Computed values

According to r²SCAN, Rb3YPu2O9 in P3m1 has a m<sub>n</sub>* parallel to the (001) plane of 17 mₑ and a conduction-band effective mass along c of 11 mₑ.

According to r2SCAN+rVV10, monoclinic Cs<sub>2</sub>Rb<sub>3</sub>InI<sub>6</sub> in No. 12 has an electron occupation of the 5p subshell per cesium atom of 6.0, a VBM-referenced center of mass of the occupied Cs 5p partial DOS of -7.63 eV, an electron occupation of the 4p subshell per rubidium atom of 6.0, a VBM-referenced center of mass of the occupied Rb 4p partial DOS of -10.22 eV, an electron occupation of the 5s subshell per indium atom of 2.0 and a VBM-referenced center of mass of the occupied In 5s partial DOS of -2.45 eV.

According to r2SCAN + spin-orbit coupling, orthorhombic Nb<sub>2</sub>Co<sub>3</sub>Rh<sub>3</sub> in No. 47 has a spin-only magnetisation of 0.37 T.

According to r²SCAN, monoclinic La<sub>4</sub>Ga<sub>2</sub>Ge<sub>5</sub> in No. 10 has a ratio of absorption cross-section to particle volume for a small sphere suspended in water at wavelengths of 400 to 700 nm of 14 μm²/μm³ and a ratio of absorption cross-section to particle volume for a small sphere suspended in water at wavelengths of 700 to 1350 nm of 5.0 μm²/μm³.

According to r²SCAN, cubic MnIr<sub>3</sub> in No. 221 has an average linear thermal expansivity at T = 300 K of 8.4 ppm/K, a mean α<sub>L</sub> (300–1000 K) of 8.8 ppm/K, a coefficient of thermal expansion at 300 K in the full quasiharmonic approximation of 8.9 ppm/K, an electronic contribution to the CTE of 0.1 ppm/K, a mode-averaged Grüneisen parameter ⟨γ⟩ at T = 300 K of 2.43 and an isochoric temperature derivative of pressure at 300 K of 7.1 MPa/K.

At the r²SCAN level, orthorhombic Ti<sub>3</sub>Mo<sub>2</sub>Ir in No. 65 shows a second-order elastic constant C<sub>11</sub> of 271 GPa, a second-order elastic constant C<sub>12</sub> of 180 GPa, a second-order elastic constant C<sub>13</sub> of 155 GPa, a second-order elastic constant C<sub>22</sub> of 291 GPa, a second-order elastic constant C<sub>23</sub> of 150 GPa and a second-order elastic constant C<sub>33</sub> of 313 GPa.

At the r2SCAN+U level, tetragonal Fe<sub>2</sub>GeO<sub>4</sub> in No. 88 shows a u<sub>rms</sub>,∥c(Fe, 298 K) of 0.073 Å, a √⟨u_⊥c²⟩ of Fe at 298 K of 0.071 Å, a u<sub>rms</sub>,∥c(Ge, 298 K) of 0.061 Å, a √⟨u_⊥c²⟩ of Ge at 298 K of 0.060 Å, a u<sub>rms</sub>,∥c(O, 298 K) of 0.078 Å and a √⟨u_⊥c²⟩ of O at 298 K of 0.076 Å.

At the r²SCAN level, orthorhombic Ta<sub>4</sub>NbRu in No. 65 shows an ω<sub>p</sub> of 5.65 eV, an rms Fermi velocity ⟨v_F²⟩^(1/2) of 5.59 ×10⁵ m/s, a λ × ρ<sub>0</sub> of 9.37 ×10⁻¹⁶ Ω m², a lowest plasma frequency ω<sub>p</sub> of 4.10 eV, a plasma frequency along the direction where it is highest of 6.30 eV and a product of resistivity and electron mean free path along the most favourable axis of 7.39 ×10⁻¹⁶ Ω m².

According to HSE06, Zr3SnO8 in I-42m has an ε<sub>inf</sub> of 4.62, a refractive index n of 2.15, a birefringence of 0.093, a reflectance R (hν < E<sub>g</sub>) of 0.133 and an electronic dipole polarizability of 17.9 Å³ per formula unit.

According to r²SCAN, tetragonal La<sub>2</sub>Co<sub>3</sub>NiP<sub>4</sub> in No. 115 has a max. atomic-sphere spin moment m<sub>s</sub> of 1.34 Bohr magnetons.

At the r²SCAN level, cubic HfCo<sub>2</sub>In in No. 225 shows a net magnetization of 0.29 μB/atom.

At the r2SCAN+rVV10 level, monoclinic Tl<sub>3</sub>AcSc<sub>2</sub>Se<sub>6</sub> in No. 12 shows a computed bandgap energy of 1.16 eV.

At the HSE06 level, hexagonal HfLi<sub>2</sub> in No. 191 shows a computed bandgap energy of 0.00 eV.

According to r2SCAN+rVV10 with HSE06 band edges, rhombohedral Sb (0001) on top of cubic CaTe (100) (remark: this method failed a lab check: a barrier's change between two metals on one substrate) has a Schottky barrier to the conduction band of 1.44 eV and a Schottky barrier to the valence band of 0.584 eV.

According to r²SCAN, orthorhombic BaWF<sub>8</sub> in No. 19 has a mean atomic volume of 14.5 Å3/atom.

According to r2SCAN + spin-orbit coupling, tetragonal ordered PbZr<sub>0.5</sub>Ti<sub>0.5</sub>O<sub>3</sub> in No. 99 has a spin-splitting energy ΔE (VB) of 8 meV, a VB spin-splitting coefficient α of 0.07 eV Å, a SOC-induced conduction-band spin splitting of 20 meV and a conduction-band spin-splitting constant α of 0.41 eV Å.

At the r²SCAN level, tetragonal Cu<sub>3</sub>SiSe<sub>4</sub> in No. 121 shows a reflectance at 450 nm of 24 %, a reflectance at 550 nm of 22 %, a reflectance at 633 nm of 15 % and a reflectance at 650 nm of 14 %.

According to r2SCAN+U, orthorhombic KFeF<sub>4</sub> in No. 62 has a net magnetization of 0.00 μB/atom.

According to r²SCAN, G-phase Hf<sub>6</sub>Co<sub>16</sub>Ge<sub>7</sub> has a second-order elastic constant C<sub>11</sub> of 336 GPa, a second-order elastic constant C<sub>12</sub> of 113 GPa and a second-order elastic constant C<sub>44</sub> of 105 GPa.

At the r²SCAN level, monoclinic Ca<sub>8</sub>Pt<sub>2</sub>Sb in No. 12 shows a L* of 74, a colour parameter a* of 4, a b* (CIELAB color) of 12 and a C* (CIELAB color) of 13.

According to r²SCAN, Ag2CdSiS3Se in Cm has a cell parameter a of 8.005 Å, a unit cell dimension b of 7.876 Å and a lattice parameter c of 7.054 Å.

According to r²SCAN, hexagonal CeZnTl in No. 194 has a DOS at E<sub>F</sub> of 0.34 per eV per atom.

According to HSE06 + spin-orbit coupling, electrons in the conduction band of tetragonal BaAu<sub>2</sub>F<sub>8</sub> in No. 82 (remark: The electrons are so heavy that they may hop rather than move in bands, which the calculation assumes) has a Seebeck coefficient S at T = 900 K and doping concentration 1e+18 cm⁻³ of -827 μV/K, a Seebeck coefficient S at T = 900 K and doping concentration 1e+19 cm⁻³ of -628 μV/K, a Seebeck coefficient S at T = 900 K and doping concentration 1e+20 cm⁻³ of -430 μV/K and a Seebeck coefficient S at T = 900 K and doping concentration 1e+21 cm⁻³ of -229 μV/K.

At the HSE06 level, TaK2RbTe4 in I-42m shows a computed bandgap energy of 1.86 eV.